Compound  Symmetry  System  Method  Frequency at which the normalised accumulated lattice thermal conductivity reaches 50% [cm⁻¹]  Frequency at which the normalised accumulated lattice thermal conductivity reaches 90% [cm⁻¹]
PdS₃Si  C2/m  evaluated at temperature T = 300 K  r2SCAN+rVV10  76  192
AlGaMnO₄  Cmcm  evaluated at temperature T = 600 K  r2SCAN+U  88  223
Sr2CdZnO2S2  P3m1  at 300 K  r2SCAN  51  158
Cu₃SSe₂TaTe  Cm  evaluated at temperature T = 600 K  r2SCAN  32  60
F₂NaO₂V  P2₁  evaluated at temperature T = 300 K  r2SCAN  91  685
GeN₃P  P2₁  evaluated at temperature T = 600 K  r2SCAN  79  164
monoclinic Ba₂MgO₇Si₂  -  evaluated at temperature T = 600 K  r2SCAN  54  462
AsBaF  Cmcm  evaluated at temperature T = 300 K  r2SCAN+rVV10  56  101
F₃MoNa₃O₃  R3  evaluated at temperature T = 300 K  r2SCAN  55  180
InS  P6₃/mmc  evaluated at temperature T = 300 K  r2SCAN+rVV10  48  91
CaO₉Ti₄  P4/n  evaluated at temperature T = 600 K  r2SCAN  74  547
MgSn(PO4)2  C2/m  at 600 K  r2SCAN  85  258
Nd₂O₆W  P2₁2₁2₁  evaluated at temperature T = 300 K  r2SCAN  41  100
TiMnCoSi  F-43m  at 600 K  r2SCAN  197  306
AlMgRhTi  F4̄3m  evaluated at temperature T = 300 K  r2SCAN  83  170
8H-BaMnO₃  -  evaluated at temperature T = 600 K  r2SCAN+U  65  360
S₅U₂Zr  Pnma  evaluated at temperature T = 300 K  r2SCAN  37  102
AgMg(CO3)2  P-1  at 600 K  r2SCAN  78  225
W(PO4)F  C2/c  at 300 K  r2SCAN+U  60  234
Cs₂GaLi₃O₄  Ibam  evaluated at temperature T = 300 K  r2SCAN  69  245
As₄Hf₂Ni₂Pd₂Ti  Pm  evaluated at temperature T = 600 K  r2SCAN  44  87
ScPSe2S2  P-1  at 300 K  r2SCAN+rVV10  34  108
CdCu₂S₄Si  Pmn2₁  evaluated at temperature T = 600 K  r2SCAN  35  55
Sr2CaTe3  Immm  at 600 K  r2SCAN+rVV10  50  90